First-principles data

Calculations on CuMgAs2O7 (space group P21/c) with DFT-r2SCAN yield a theoretical bandgap energy of 1.7 eV. Calculations on monoclinic Rb2GeW3O12 (space group C2) with DFT-r2SCAN yield a valence-band separation E_v1 − E_v2 of 0.05 eV. With r2SCAN+U, we obtain for monoclinic Y2FeCrO6(10-1) (space group P21/c) (outermost layer 2 O, subsurface O) a direction-averaged surface stress (tensile positive) of 1.9 N/m. With DFT-r2SCAN, we obtain for cubic ordered In0.75Al0.25Bi (space group P-43m) (remark: metallic, and in good metals electrons carry most of the heat; the lattice part leaves out scattering by electrons, so may be too high) a wavenumber of the lowest-lying optical phonon at the Brillouin zone centre (negative if imaginary) of 23.61 1/cm, a Tr(κ_L)/3 at 300 K of 7.070 W/mK and a κ_l,avg (300 K, no isotope scattering) of 7.073 W/mK. Calculations on monoclinic Y3Ni4In7 (space group C2/m) with DFT-r2SCAN yield a Drude plasma energy ħΩ_p of 3.43 eV, a square root of the mean-square Fermi velocity of 4.39 ×10⁵ m/s, a resistivity–mean free path product (ρλ) of 19.5 ×10⁻¹⁶ Ω m², a minimum plasma energy ħω_p of 2.48 eV, a highest plasma frequency ω_p in any direction of 4.69 eV and a product of bulk resistivity and mean free path (ρ_0λ) along the optimal axis of 10.7 ×10⁻¹⁶ Ω m². With r2SCAN+rVV10 with HSE06 band edges, we obtain for the orthorhombic TiSi (001)/rhombohedral LaCuO2 (11-20) interface, fit 3 (remark: this method failed a lab check: a barrier's change between two metals on one substrate) a Φ_Bn of 1.24 eV and a Φ_Bp of 2.58 eV. With r2SCAN+rVV10, we obtain for orthorhombic CsSCN(001) (space group Pnma) (outermost layer S, subsurface Cs) a direction-averaged surface stress (tensile positive) of 0.0 N/m. Calculations on hexagonal ordered Ba0.25Ca0.75Se (space group P63/mmc) (T = 600 K) with r2SCAN+rVV10 yield a cutoff frequency for 50% of the phonon heat transport of 70 1/cm and a cutoff frequency for 90% of the phonon heat transport of 123 1/cm. Calculations on a neutral vacant P site (site 1 of 6) in monoclinic GaB2P3 (space group Cm) (24-atom supercell) with SOGGA (remark: doubtful: the moment doesn't fit the electron count, so bands are partly filled on this k-mesh) yield a net spin magnetic moment per cell of 0.878 μB and a maximum spin magnetic moment on a single atom of 0.235 μB. Calculations on hexagonal YWB4 (space group P6/mmm) with PET-OMat-S (machine-learned potential) yield a volume per atom of 10 Å³ per atom. With DFT-r2SCAN, we obtain for Hf2Ge (space group I4/mcm) (+0.5% uniaxial strain along [110]) a wavenumber of the lowest-lying optical phonon at the Brillouin zone centre (negative if imaginary) of 92.01 1/cm. With DFT-r2SCAN, we obtain for an O interstitial in orthorhombic Y3IrO (space group Cmcm) a binding energy E_b of one inserted O atom of 5.59 eV, a volume occupied by a single inserted O atom of 8.2 Å³ and a change in total magnetization of the cell upon insertion of one O atom of 0.00 μB. With r2SCAN+rVV10, we obtain for triclinic C20H16Br2 (space group P-1) a d_NN(C–H) of 1.08 angstrom, a nearest-neighbour spacing d(C–C) of 1.38 angstrom and a d_NN(C–Br) of 2.00 angstrom. Calculations on monoclinic CdGeO3 (space group C2/c) with DFT-r2SCAN yield a V_zz(Ge) of -10.2 ×10²¹ V/m², a (V_xx − V_yy)/V_zz at the Ge site of 0.45, a Ge quadrupolar coupling constant C_Q (absolute value) of 48.3 MHz and a highest zero-field quadrupole resonance frequency of the Ge nuclei of 7.92 MHz. With r2SCAN+rVV10, we obtain for Mo2S5 (space group P3m1) a magnetic moment per atom of 0.0 μ_B/atom. With DFT-HSE06, we obtain for a neutral vacant Cu site in tetragonal PdNiCu (space group I4mm) (27-atom supercell) a density of states N(E) averaged over approximately E_F ± 0.4 eV of 0.279 states/eV per atom, a spin polarization P close to the Fermi level of -15.34 % and a maximum spin magnetic moment on a single atom of 0.970 μB. Calculations on monoclinic WAl4 (space group Cm) (T = 600 K) with DFT-r2SCAN yield a cubic-to-harmonic force ratio in percent at classical thermal displacements of 20, a percentage contribution of four-phonon processes to the scattering of heat-carrying phonons of 7 and a wave-like tunneling share of κ_L in percent of 17. With r2SCAN+rVV10, we obtain for cubic RbH (110) covered by rhombohedral PtTe (0001) (remark: this method failed a lab check: work of separation) a W_sep of 0.290 J m⁻². With DFT-r2SCAN, we obtain for orthorhombic Ti3Ir2PdGaAl2 (space group Amm2) (remark: metallic, and in good metals electrons carry most of the heat) a bulk/shear modulus ratio of 2.10, a longitudinal wave velocity of 5.69 km/s, a shear wave velocity of 3.07 km/s, a Debye velocity of 3.43 km/s, a Debye temperature (Θ_D) of 412 K and a minimum lattice thermal conductivity κ_min of 1.1 W/mK. With Boltzmann equation in r2SCAN, we obtain for monoclinic PbY2Te4 (space group P2/m) a r2SCAN BTE coherent share of κ_lat at 300 K of 8.25 %, a lattice thermal conductivity anisotropy ratio κ_max/κ_min at 300 K (BTE, r2SCAN) of 1.81, a minimum principal component of κ_ph(300 K) from the BTE at the r²SCAN level of 0.81 W/mK, a r2SCAN Boltzmann-equation mean phonon linewidth relative to frequency at 300 K of 3.17 % and a r2SCAN direction-averaged lattice thermal conductivity κ_L at 300 K of 1.2 W/mK. With DFT-r2SCAN, we obtain for orthorhombic Y2Rh2Sb (space group Immm) an elastic modulus c11 of 202 GPa, an elastic modulus c12 of 92.5 GPa, an elastic modulus c13 of 90.6 GPa, an elastic modulus c22 of 221 GPa, an elastic modulus c23 of 59.0 GPa and an elastic modulus c33 of 170 GPa. Calculations on NaNiPS4 (space group I4/mcm) with DFT-HSE06 yield a theoretical E_g^dir of 2.91 eV and a theoretical band gap with SOC of 2.61 eV. With DFT-PBEsol, we obtain for A15 Mo3Si(221) a surface energy of 3.2 J m⁻². Calculations on the (001) surface of K18VAs5S24 (space group P-4) with DFT-r2SCAN yield a surface energy of 0.3 J m⁻². Calculations on β-(AlxGa1−x)2O3 (x = 0.25)/β-AlInxGa1−xO3 (x = 0.25) (substrate: β-AlIn0.25Ga0.75O3(001)) with a dielectric-dependent hybrid + SOC (remark: this method failed a lab check: barrier for holes) yield a valence band offset ΔE_v (positive if lower in β-AlIn0.25Ga0.75O3) of 0.129 eV. Calculations on orthorhombic Li2ZnGeO4 (space group Pmn21) with DFT-r2SCAN yield a refractive index for polarisation parallel to the a-axis of 1.794, a refractive index for light polarized along the b axis of 1.713 and a n_c of 1.775. Calculations on n-type conduction in rhombohedral BaBiO3 with r2SCAN + SOC (remark: The undoped crystal's own electrons and holes change the coefficient by 10 μV/K or more up to 10¹⁸ per cm³ at 300 K, up to 10¹⁹ at 600 K and up to 10²⁰ at 900 K, and the second set's often at heavier doping and lower temperature too. Those values hang on the gap, and on giving electrons and holes the same relaxation time. r2SCAN usually makes a gap too narrow. HSE06 gives these bands a gap of 0.67 eV) yield a (PF/τ)_max (300 K) of 7.1 ×10¹⁰ W/(m K² s), a (PF/τ)_max (600 K) of 21 ×10¹⁰ W/(m K² s) and a (PF/τ)_max (900 K) of 40 ×10¹⁰ W/(m K² s). With PET-OMat-S (machine-learned potential), we obtain for NbVPd8 (space group Cmmm) a wavenumber of the lowest-lying optical phonon at the Brillouin zone centre (negative if imaginary) of 82.88 1/cm. With DFT-r2SCAN, we obtain for orthorhombic Hf6Fe5Ir (space group Cmmm) an electronic DOS at the Fermi energy of 0.34 per eV per atom. With DFT-r2SCAN, we obtain for orthorhombic ZrTaNb3 (space group Cmcm) a ΔH_f of 0.1 eV per atom. With HSE06, as a correction to r2SCAN+U+rVV10, we obtain for ilmenite-type MgMnO3(01-12) a surface ionization energy I from DFT-HSE06 of 7.40 eV and a surface electron affinity (EA) from the HSE06 hybrid functional of 3.49 eV. Calculations on monoclinic Sb2S3 (space group P21/m) with r2SCAN+rVV10 yield a m*_DOS,h of 1.2 m₀, a valence band effective density of states N_v at 300 K of 3.2e+19 per cm³ and a valence-band separation E_v1 − E_v2 of 0.13 eV.